Computed values

Formula & Space group & System & experiment & Method & Remark & Result \\
\hline
neodymium zinc germanide Nd$_{2}$Zn$_{6}$Ge$_{3}$ & P$\bar{6}$2m & - & - & DFT-r2SCAN & - & number of electrons in occupied 5d states per Nd atom 2.6; barycentre of the filled part of the Nd 5d band referenced to the Fermi energy -2.87 eV; number of electrons in occupied 3d states per Zn atom 10; barycentre of the filled part of the Zn 3d band referenced to the Fermi energy -8.06 eV; number of electrons in occupied 4s states per Ge atom 1.5; barycentre of the filled part of the Ge 4s band referenced to the Fermi energy -9.42 eV \\
nickel oxide Ni$_{3}$O$_{4}$ & Cmmm & - & - & PBEsol+U & - & strongest IR peak position 547 1/cm; highest infrared intensity among the vibrational modes 1207 km/mol; total IR intensity 3017 km/mol; highest polar LO phonon frequency 659 1/cm \\
Zr$_{5}$C$_{3}$As$_{2}$ & R$\bar{3}$m & - & - & DFT-r2SCAN & - & interband ε$_{2}$ at 0.5 eV 14; interband ε$_{2}$ at 0.75 eV 9.2; interband ε$_{2}$ at 1 eV 8.4; interband ε$_{2}$ at 1.25 eV 11; interband ε$_{2}$ at 1.5 eV 15; interband ε$_{2}$ at 2 eV 17 \\
Ce5Ge3C & Pm & - & - & DFT-r2SCAN & - & atomic volume 24.0 A^3/atom \\
intermetallic PtAuAg$_{2}$ & R3m & - & - & EAM (force field) & - & elastic stiffness c44 28.67 GPa; polycrystalline Poisson's ratio ν (Hill average) 0.378; longitudinal wave speed c$_{L}$ in a polycrystal 3.402 km/s; polycrystalline transverse sound velocity 1.508 km/s; Debye temperature Θ$_{D}$ from the average sound velocity 199.9 K \\
scandium indium neptunium selenide Sc$_{2}$In$_{3}$NpSe$_{6}$ & C2/m & - & - & r²SCAN+rVV10 & - & EFG V$_{zz}$ (Sc) 0.28 ×10²¹ V/m²; EFG asymmetry parameter η at the Sc site 0.09; modulus of the scandium nuclear quadrupole coupling e²Qq/h 1.50 MHz; frequency of the uppermost Sc NQR line 0.321 MHz \\
C4H6CuO6 & P21/c & - & - & r²SCAN+rVV10 & - & number of electrons in occupied 3d states per Cu atom 9.2; band center ε_3d − E$_{VBM}$ of occupied Cu states -1.80 eV; number of electrons in occupied 1s states per H atom 0.5; band center ε_1s − E$_{VBM}$ of occupied H states -5.73 eV; number of electrons in occupied 2p states per C atom 2.2; band center ε_2p − E$_{VBM}$ of occupied C states -5.89 eV \\
GaN with an a-Ti$_{0.9}$B$_{0.1}$O$_{1.19}$N$_{0.51}$ overlayer & - & - & - & r²SCAN with hybrid band edges & a learned potential made the glass; this method failed a lab check: barrier for electrons & conduction band lineup (Ti$_{0.9}$B$_{0.1}$O$_{1.19}$N$_{0.51}$ measured from GaN) 0.261 eV \\
La$_{2}$S$_{2}$Te & Immm & - & - & DFT-r2SCAN & - & ε$_{∞}$ (isotropic average) 5.523; orientationally averaged refractive index in the long-wavelength limit 2.350 \\
BaFe(AsO$_{4}$)$_{2}$ & C2/m & - & - & r²SCAN+U & - & electron effective mass along the b axis 11 m0; m$_{e}$* (16° from [100]) 12 m0; m$_{e}$* at 16° from the ab-plane normal 40 m0 \\
SrGe$_{3}$Se$_{4}$ & R3m & - & - & B3LYP & - & ε$_{inf}$ 6.48; frequency of the softest optical mode at the Brillouin-zone center 46 1/cm; highest phonon frequency at Γ with the non-analytical term correction 210 1/cm \\
thorium mercury carbide Th$_{3}$HgC & Pm$\bar{3}$m & - & - & DFT-r2SCAN & - & atomic volume 26.1 A^3/atom \\
C$_{24}$H$_{40}$O$_{2}$ & P$\bar{1}$ & - & - & r²SCAN+rVV10 & - & K/μ 1.90; longitudinal sound velocity v$_{L}$ 4.14 km/s; transverse sound velocity 2.30 km/s; v$_{m}$ 2.56 km/s; Debye temperature θ$_{D}$ 387 K; κ$_{min}$ 1.3 W/(m K) \\
iron beryllium silicide FeBeSi & Fdd2 & - & - & DFT-r2SCAN & - & EFG V$_{zz}$ (Si) -3.07 ×10²¹ V/m²; EFG asymmetry parameter η at the Si site 0.27 \\
bismuth indium molybdenum oxide Bi$_{3}$InMo$_{2}$O$_{12}$ & C2/c & - & - & DFT-r2SCAN & - & single-axis rms displacement u$_{rms}$ (Bi, 298 K) 0.087 Å; single-axis rms displacement u$_{rms}$ (In, 298 K) 0.080 Å; single-axis rms displacement u$_{rms}$ (Mo, 298 K) 0.088 Å; single-axis rms displacement u$_{rms}$ (O, 298 K) 0.109 Å \\
scheelite-type YVO4 & I41/a & - & YVO4 (I41/amd): band gap = 3.7 eV (host lattice of activated phosphor) & DFT-PBEsol & - & calculated E$_{g}$^dir 2.720 eV \\
Be3MgS3Se & P3m1 & - & - & DFT-HSE06 & - & lowest zone-center optical phonon frequency (negative if imaginary) 77.32 1/cm \\
cubic TaN (100) with a cubic NbO (100) overlayer, fit 2 & - & - & - & r²SCAN+rVV10 & - & interfacial work of separation 3.27 J/m²; smallest cross-interface atomic separation 2.02 Å; work function of NbO minus that of TaN -0.156 eV \\
ordered Mg$_{0.25}$Cd$_{0.5}$Hg$_{0.25}$S & I$\bar{4}$2m & -1% isotropic strain within the (001) plane & - & DFT-PBEsol & doubtful & ε$_{∞}$ (isotropic average) 6.311; orientationally averaged refractive index in the long-wavelength limit 2.512 \\
MnZr(AsO4)2 & I-4m2 & - & - & r²SCAN+U shifted to the HSE06 gap & - & refractive index perpendicular to the c axis at 589 nm 1.90; n$_{c}$(589 nm) 2.02 \\
CaSbTe2 & P4/mmm & - & - & r²SCAN+rVV10 & - & DOS at the Fermi level 0.34 per eV per atom \\
zirconium titanium nitride ZrTi$_{2}$N$_{4}$ & Cmcm & - & - & DFT-r2SCAN & - & mean Bader charge on zirconium atoms 2.34 e; mean Bader charge on titanium atoms 2.08 e; mean Bader charge on nitrogen atoms -1.62 e \\
I4/mcm Mo5Ge3(100) on P21 HfZrO4(001) [ferroelectric hafnia (100)] & - & - & - & r²SCAN+rVV10 & this method failed a lab check: work of separation & interfacial work of separation 1.36 J/m² \\
K$_{2}$MnSb$_{2}$Se$_{6}$ & C2/m & - & - & r²SCAN+rVV10 & - & ρλ along the worst axis 367 ×10⁻¹⁶ Ω m²; transport spin polarisation -4 % \\
SrAg$_{2}$SiS$_{3}$Se & P1 & - & - & PET-OMAD-S (machine-learned potential) & without LO-TO splitting & highest Γ-point phonon frequency 502 1/cm \\
C12H17NO5S & P-1 & - & - & r²SCAN+rVV10 & - & m$_{n}$* at 19° to the bc-plane normal 3.6 m0; m$_{e}$* at 18° from b 9.3 m0 \\
chromium molybdenum arsenide CrMoAs$_{4}$ & P$\bar{6}$m2 & superlattice with 1/1 periodicity & - & AM05 & - & calculated E$_{gap}$ 0.00 eV \\
amorphous hafnium-oxygen (33.3 at.% Hf and 66.7 at.% O) & - & C dopant on a Hf site, site-averaged & - & DFT-HSE06 & this method missed its lab check; a learned potential made the glass; only 1 of 6 sites gave a value & 0 → -1 charge transition level above the valence band top, atoms fixed in the relaxed structure of charge state 0 5.44 eV; unrelaxed charge transition level, energy below E$_{CBM}$, 0 → -1 in the 0 geometry 0.20 eV \\
magnesium niobium oxide MgNb$_{2}$O$_{6}$ & P2$_{1}$/c & - & - & DFT-PBEsol & - & lowest zone-center optical phonon frequency (negative if imaginary) 72.37 1/cm; ε$_{∞}$ (isotropic average) 5.195; orientationally averaged refractive index in the long-wavelength limit 2.279 \\
AuV2O6 & C2/c & - & - & r²SCAN+U & - & m*$_{DOS}$ (electrons) 4.4 m0; 300 K effective density of conduction-band states N$_{C}$ 2.3e+20 per cm³; energy separation to the next conduction band of the same spin 0.00 eV; hole mass 1.3 m0; m$_{h}$* (DOS) 2.1 m0; VB effective density of states at room temperature 7.5e+19 per cm³ \\
CdInAsS & R3m & In vacancy, in the growth that favours it most & - & r²SCAN+rVV10 with HSE06 band edges & further charges may be stable & midgap formation energy 2.23 eV \\
cadmium selenide CdSe & P6$_{3}$mc & - & - & HSE06 + spin-orbit coupling & - & undoped thermopower at 900 K with ∇T along a -612 uV/K; intrinsic Seebeck coefficient along the c axis at 900 K -636 uV/K \\